Simulation summary

With B3LYP, we obtain for cobalt monoboride (CoB) [Pnma] a unit cell volume of 61.44 Å³ and a number of formula units Z of 4. With r2SCAN+rVV10, we obtain for Au1 Ba2 Bi2 Sr2 [R-3m] a unit cell volume (hexagonal axes) of 803.9 Å³, a number of atoms in the cell of 21 and a volume per atom of 38.28 Å³. Calculations on Ag1 Al1 Li1 Sc1 [F-43m] with LDA yield a unit cell volume of 254.7 Å³ and a number of formula units Z of 4. Calculations on Ag1 Cu1 Sc2 [P4/mmm] with OFR2 yield a unit cell volume (Z = 1) of 72.27 Å³. With r2SCAN+rVV10, we obtain for chalcopyrite silver gallium sulfide [I-42d] a unit cell volume (Z = 4) of 339.4 Å³. With r2SCAN+rVV10, we obtain for Ag1 Bi1 Se3 [Cmcm] a unit cell volume (20 atoms) of 507.2 Å³ and a volume per atom of 25.36 Å³. Calculations on Ni2 Sr1 Zn2 [I4/mmm] with r2SCAN yield a unit cell volume of 175.0 Å³ and a number of atoms in the cell of 10. With PET-OMAD-S (machine-learned potential), we obtain for TaNbPd3 [Cmcm] a unit cell volume (20 atoms) of 310.6 Å³. With LDA, we obtain for Al4 Fe1 Mn3 [P4/mmm] a unit cell volume of 94.76 Å³ and a number of atoms in the cell of 8. Calculations on F3 Fe2 O1 [Cmcm] with PET-OMat-S (machine-learned potential) (remark: not the ground state) yield a unit cell volume (24 atoms) of 290.7 Å³. Calculations on NiFe [C2/m] with PBEsol yield a unit cell volume of 86.44 Å³ and a number of atoms in the cell of 8. Calculations on elpasolite Cs$_{2}$LiLaI$_{6}$ with RPBE yield a unit cell volume (40 atoms) of 2006 Å³. With PBEsol, we obtain for Cu4 Pd1 Zr3 [Im-3m] a unit cell volume of 252.8 Å³, a number of atoms in the cell of 16 and a volume per atom of 15.80 Å³. Calculations on BaCuSn2 [R-3m] with LDA yield a unit cell volume (hexagonal axes, 12 atoms) of 314.4 Å³. Calculations on Ca2 Co1 Ni1 O2 [I-42m] with PBEsol yield a unit cell volume of 337.9 Å³ and a number of formula units Z of 4. With Stillinger-Weber (force field), we obtain for ordered Cd$_{0.2}$Hg$_{0.8}$Se$_{0.2}$Te$_{0.8}$ [Imm2] a unit cell volume (20 atoms) of 651.9 Å³. Calculations on As2 Mg1 P2 [P2$_{1}$/c] with HSE06 yield a unit cell volume of 215.9 Å³, a number of formula units Z of 2 and a volume per atom of 21.59 Å³. With LAK, we obtain for Mg2 Se1 Te1 [R-3m] a unit cell volume (hexagonal axes) of 286.2 Å³ and a number of formula units Z of 3. Calculations on BiGa2AlN4 [Aem2] with MACE-MPA-0 (machine-learned potential) yield a unit cell volume of 426.7 Å³ and a number of formula units Z of 4. Calculations on La2 Mg1 [I4/mmm] with mBEEF yield a unit cell volume of 193.8 Å³, a number of atoms in the cell of 6 and a volume per atom of 32.30 Å³. Calculations on Ca1 S4 Zr2 [C2/m] with r2SCAN yield a unit cell volume (14 atoms) of 308.0 Å³. With MACE-MPA-0+D3(BJ) (machine-learned potential), we obtain for Cu2 Ge1 O4 Sr1 [P3$_{2}$21] a unit cell volume of 308.2 Å³, a number of formula units Z of 3 and a volume per atom of 12.84 Å³. With rev-vdW-DF2, we obtain for Ba2SeBr3 [P-1] a unit cell volume of 413.9 Å³, a number of formula units Z of 2 and a volume per atom of 34.49 Å³. With r2SCAN, we obtain for K14 S30 Sc5 Tl1 Y10 [C2] a unit cell volume of 2994 Å³ and a number of atoms in the cell of 120.